DFT results

FeSn2 (Fe → Ag substitution at 4 of 8 Fe sites) was studied in r2SCAN meta-GGA, where its volume change on formation from the elements equals -6.63 %, its formation enthalpy ΔH_f equals 0.0486 eV/atom and its energy above the convex hull of competing phases equals 0.052 eV/atom.
Within r2SCAN meta-GGA, Au7In3 (In → Ga substitution at 5 of 18 In sites) (remark: it fails the test of stability) is found to have a volume change on formation from the elements of -3.91 %, a formation enthalpy ΔH_f of -0.149 eV/atom and an energy above the convex hull of competing phases of 0.0101 eV/atom.